Computed values

According to MACE-MPA-0 (machine-learned potential), SrZn2Ge2 (C2/m) (remark: doubtful) has a unit-cell volume (Z = 2) of 208.5 Å³.
At the MACE-MPA-0 (machine-learned potential) level, cubic perovskite KNiF3 (Pm-3m, cubic) shows a unit-cell volume of 67.40 Å³, a number of atoms in the cell of 5 and a volume per atom of 13.48 Å³.